First-principles data

Fm3̄m Co(100) grown on Amm2 BaTiO₃(100) was studied in r2SCAN+rVV10, where its shortest distance across equals 1.96 Å and its interface dipole equals -0.15 eV.

tetragonal Mg₄Zn₃O₇ (I4/mmm) (under biaxial strain of -4.5% in the (001) plane, other dimensions fixed) was studied in rigid-ion Morse (force field), where its energy relative to the unstrained cell equals 60.52 meV/atom and its mean in-plane stress, positive in tension equals -26.83 GPa.

Within r2SCAN, cubic K₂Pb₂O₃ (I2₁3) (remark: signs depend on the cell's orientation) is found to have a piezoelectric stress coefficient (e14) of 0.02 C/m².

triclinic Na₂AgHgF₈ (P1̄) was studied in r2SCAN shifted to the HSE06 gap, where its refractive index at long wavelengths equals 1.73, its electronic permittivity equals 3.00, its refractive index at 589 nm equals 1.81, its birefringence at long wavelengths equals 0.446, its birefringence at 589 nm equals 0.537 and its onset of direct absorption at 1 per μm equals 2.94 eV.